Compound; Symmetry; Theory; Result
UFr2S4; #139; r²SCAN+rVV10; "density-of-states mass of conduction electrons 5.9 m0; effective conduction band density of states (300 K) 3.6e+20 cm^-3; gap to the next-higher conduction band 0.00 eV; hole effective mass 1.5 m0; mh* (DOS) 3.5 m0; VB effective density of states at 300 K 1.6e+20 cm^-3"
FeLiGeO4; #20; r²SCAN+U; theoretical smallest direct gap 3.44 eV
Cr8Cu3GeS16; #160; DFT-r2SCAN; E_form -0.89 eV atom⁻¹
Zn3VHf4; #123; DFT-r2SCAN; "V-site Vzz 2.65 ×10²¹ V/m²; EFG asymmetry parameter η at the V site 0.00; abs(CQ) for V 3.33 MHz; highest nuclear quadrupole resonance frequency of vanadium 0.714 MHz"